{"formula": "Ga2 Mg1 S1 Se1 Te2", "sg": "P1", "xc": "DFT (r2SCAN)", "mean high-frequency relative permittivity": 6.519, "static refractive index n(0) averaged over directions": 2.553}
{"formula": "Mg3 Se5 Zn2", "sg": "I4̄m2", "xc": "DFT (PBEsol)", "mean high-frequency relative permittivity": 5.681, "static refractive index n(0) averaged over directions": 2.383, "birefringence (ne − no)": -0.048}
{"formula": "Ag1 F5 Zn2", "sg": "Cmcm", "xc": "DFT (PBEsol)", "remark": "doubtful", "mean high-frequency relative permittivity": 2.839, "static refractive index n(0) averaged over directions": 1.685}
{"formula": "Ca4 Cs2 K1 Rb1 Sb4", "sg": "I4mm", "xc": "DFT (PBEsol)", "mean high-frequency relative permittivity": 6.367, "static refractive index n(0) averaged over directions": 2.523}
{"formula": "Cd1 Li1 Rb1 S1 Se1", "sg": "C222₁", "xc": "DFT (r2SCAN)", "mean high-frequency relative permittivity": 4.332, "static refractive index n(0) averaged over directions": 2.081}
{"formula": "Bi1 Ca4 Cl1 Te2", "sg": "I4/mmm", "xc": "BLYP", "remark": "doubtful", "mean high-frequency relative permittivity": 6.944, "static refractive index n(0) averaged over directions": 2.635}
{"formula": "Li1 S1 Sc1 Te1", "sg": "P3m1", "xc": "DFT (r2SCAN)", "mean high-frequency relative permittivity": 6.928, "static refractive index n(0) averaged over directions": 2.632}
{"formula": "bixbyite In2O3", "sg": "Ia-3", "case": "+2.4% biaxial strain in the (001) plane", "xc": "DFT (PBEsol)", "remark": "doubtful", "mean high-frequency relative permittivity": 5.079, "static refractive index n(0) averaged over directions": 2.254, "measured": "unstrained In2O3 (Ia-3): refractive index = 2.1; unstrained In2O3 (bixbyite, Ia-3): electronic permittivity = 4.6"}
{"formula": "BaPtO₃ (barium platinate)", "sg": "P6₃mc", "xc": "DFT (LDA)", "mean high-frequency relative permittivity": 5.055, "static refractive index n(0) averaged over directions": 2.248, "birefringence (ne − no)": 0.555}
{"formula": "Fr1 Hg1 Li1 Se2", "sg": "I4̄m2", "xc": "DFT (PBEsol)", "remark": "doubtful", "mean high-frequency relative permittivity": 7.148, "static refractive index n(0) averaged over directions": 2.674}
{"formula": "Li1 O2 Ta1", "sg": "P6₃/mmc", "xc": "DFT (PBEsol)", "mean high-frequency relative permittivity": 7.718, "static refractive index n(0) averaged over directions": 2.778}
{"formula": "Rb2MgGeTe4", "sg": "I-42m", "case": "-0.8% biaxial strain in the (100) plane", "xc": "DFT (r2SCAN)", "remark": "doubtful", "mean high-frequency relative permittivity": 5.753, "static refractive index n(0) averaged over directions": 2.398}